FrTlSb (C2/m) was studied in r²SCAN+SOC, where its r2SCAN band gap with spin-orbit coupling equals 0.40 eV. Within r²SCAN+rVV10, HoErGeBr₂ (#156) (remark: 4f levels left out) is found to have a ΔE_hull of 0.0 meV per atom and a density ρ of 6.70 g cm⁻³. Within r²SCAN+rVV10 with HSE06 band edges, the BaCl₂ (100)/GaAs (110) heterojunction, coincidence cell 3 is found to have an Ev(film) - Ev(substrate) of -3.95 eV and an Ec(film) - Ec(substrate) of 0.996 eV. Within MEAM (force field), Pt₂Cu₃ (#166) ((0001) biaxial strain, ε = -2.4%) is found to have a lowest optical-branch frequency at the BZ center (negative for an imaginary mode) of 37.96 cm⁻¹. Within HSE06+SOC, CuHg₂GaS₄ (#82) is found to have a relaxation-time-normalized electrical conductivity of the undoped crystal parallel to the a axis at 600 K of 0.00045 ×10¹⁸ per Ω m s, a relaxation-time-normalized electrical conductivity of the undoped crystal parallel to the a axis at 900 K of 0.020 ×10¹⁸ per Ω m s, a σc/τ (undoped, 600 K) of 0.00042 ×10¹⁸ per Ω m s and a σc/τ (undoped, 900 K) of 0.018 ×10¹⁸ per Ω m s. Within r²SCAN+rVV10, C₁₃H₁₈N₂O (#4) is found to have an elastic constant C11 of 19.3 GPa, an elastic constant C12 of 9.3 GPa, an elastic constant C13 of 5.6 GPa, an elastic constant C22 of 12.8 GPa, an elastic constant C23 of 8.8 GPa and an elastic constant C33 of 21.3 GPa. Within r²SCAN+rVV10, Sr(H₂PO₂)₂ (#15) is found to have a layer thickness between outermost atomic planes of 6.08 angstrom, a repeat distance per layer in the bulk of 7.61 angstrom and a shortest interlayer contact distance d_min of 2.23 angstrom. Within r2SCAN, La₄Ti₅O₂S₁₂ (#38) is found to have an occupation n_2p per O atom of 4.8, an occupied O 2p band center relative to the valence band maximum of -5.51 eV, an occupation n_3p per S atom of 4.6 and an occupied S 3p band center relative to the valence band maximum of -3.50 eV. orthorhombic BaTiO₃ (010) grown on Si₃Ge (112) [diamond structure (110)] was studied in r²SCAN+rVV10, where its work of separation W_sep equals 1.83 J/m², its closest atomic contact across the interface equals 1.69 angstrom and its potential step due to the interface dipole equals -1.33 eV. Within r²SCAN+SOC, holes in Ba₂ZnSi₂O₇ (#15) is found to have a S (600 K, doping 1e+18 cm⁻³) of 758 uV/K, a S (600 K, doping 1e+19 cm⁻³) of 560 uV/K, a S (600 K, doping 1e+20 cm⁻³) of 362 uV/K and a S (600 K, doping 1e+21 cm⁻³) of 169 uV/K. HfTe₂ (#186) ((0001) biaxial strain, ε = -1.6%) was studied in HSE06+D3(BJ), where its calculated band gap equals 0.00 eV. Ta₄AlP (#124) was studied in r2SCAN, where its shear elastic modulus equals 99.2 GPa, its E equals 257 GPa, its Poisson's ratio σ equals 0.30, its density ρ equals 13.3 g cm⁻³, its bulk modulus under hydrostatic loading equals 209 GPa and its universal anisotropy index A^U equals 0.10. GeSb₄S₇ (#164) was studied in r²SCAN+rVV10 shifted to the HSE06 gap, where its static refractive index n(0) equals 4.31, its ion-clamped dielectric constant equals 18.5, its n at 589 nm equals 5.91, its long-wavelength birefringence equals 0.341, its double refraction for 589 nm light equals 1.853 and its optical absorption edge at 1 μm⁻¹ (direct transitions only) equals 1.16 eV. Within r2SCAN, HfAgAu6 (C2/m) is found to have a DOS at EF with SOC of 0.38 per eV per atom. Within r²SCAN+D3(BJ), C₃H₃BrN₂O₃ (#11) (+1% biaxial strain in (001), no Poisson relaxation) (remark: doubtful) is found to have an effective mass of electrons of 4.94 m_0. LaScZn₄ (#191) was studied in r2SCAN, where its bulk modulus B equals 74 GPa.